DFT results

At the r²SCAN level, Al<sub>3</sub>CuP<sub>2</sub>Se<sub>2</sub> in P-4m2, #115 (at a temperature of 600 K) shows a v<sub>median</sub> of heat carriers along the axis of smallest κ of 2.8 km/s and a median heat-carrier lifetime in the least thermally conductive direction of 45 ps.